DFT results

1. FePtPdNi (Cmmm): DFT-PBE conventional cell volume (Z = 4) 219.0 Å³, volume per atom 13.69 Å³
2. HfTi3N4 (Cmmm, No. 65): GFN1-xTB (tight binding) conventional cell volume (32 atoms) 299.4 Å³